formula  symmetry  functional  remark  result
cesium octafluororhenate(VII) (CsReF8)  #129  r²SCAN  -  isochoric heat capacity (50 K) 75 J/(mol K); isochoric heat capacity (100 K) 102 J/(mol K); isochoric heat capacity (200 K) 161 J/(mol K); isochoric heat capacity (298 K) 197 J/(mol K); isochoric heat capacity (600 K) 234 J/(mol K); isochoric heat capacity (1000 K) 243 J/(mol K)
intermetallic SrPt3Cu2  #191  r²SCAN  -  energy above hull 0.0 meV/atom; cohesive energy 5.02 eV/atom; states at Fermi level 0.45 per eV per atom; unenhanced Sommerfeld coefficient 6.42 mJ/(mol K²); density 12.72 g/cm³; formation energy with spin-orbit coupling -0.565 eV/atom
Rb2LiCrI6 (rubidium lithium chromium iodide)  #12  r²SCAN+U+rVV10  -  vibrational entropy (50 K) 130 J/(mol K); vibrational entropy (100 K) 256 J/(mol K); vibrational entropy (200 K) 411 J/(mol K); vibrational entropy (298 K) 507 J/(mol K); vibrational entropy (600 K) 679 J/(mol K); vibrational entropy (1000 K) 806 J/(mol K)
NbCoLaCaO6  #7  r²SCAN+U  -  vibrational entropy (50 K) 13 J/(mol K); vibrational entropy (100 K) 53 J/(mol K); vibrational entropy (200 K) 141 J/(mol K); vibrational entropy (298 K) 214 J/(mol K); vibrational entropy (600 K) 368 J/(mol K); vibrational entropy (1000 K) 491 J/(mol K)
Nb6InSn  Pm-3  PBEsol+DMFT  -  electronic heat capacity coefficient γ 40.688 mJ/(mol K²)
Fe2NiB2 (iron nickel boride)  #10  PBEsol+DMFT  -  electronic heat capacity coefficient γ 47.755 mJ/(mol K²)
BaRuSnP  P4/nmm  r²SCAN+rVV10  -  energy above hull 112 meV/atom; cohesive energy 4.82 eV/atom; states at Fermi level 0.34 per eV per atom; unenhanced Sommerfeld coefficient 3.20 mJ/(mol K²); density 6.40 g/cm³; formation energy with spin-orbit coupling -0.833 eV/atom
amorphous Fe65B26Cr9  -  r²SCAN  a learned potential made the glass  vibrational entropy at 300 K 2.83 k_B per atom; zero-point energy 52.9 meV/atom
intermetallic Mg2Pd5Ag  #139  r²SCAN  -  energy above hull 19 meV/atom; cohesive energy 3.79 eV/atom; states at Fermi level 0.68 per eV per atom; unenhanced Sommerfeld coefficient 12.80 mJ/(mol K²); density 9.22 g/cm³
intermetallic Ba6InSn2  #71  r²SCAN  -  energy above hull 94 meV/atom; cohesive energy 2.91 eV/atom; states at Fermi level 0.56 per eV per atom; unenhanced Sommerfeld coefficient 11.88 mJ/(mol K²); density 4.64 g/cm³; formation energy with spin-orbit coupling -0.568 eV/atom
Ni2PtTe6 (nickel platinum telluride)  #148  PBEsol  -  mean linear thermal expansion coefficient at 300 K 11.70 10⁻⁶/K; mean Grüneisen parameter at 300 K 1.181; heat capacity at constant pressure at 300 K 222.21 J/(mol K); entropy at 298.15 K 357.57 J/(mol K)
Zr3TiFe4H4  Fmm2  PBEsol+DMFT  -  electronic heat capacity coefficient γ 54.04 mJ/(mol K²)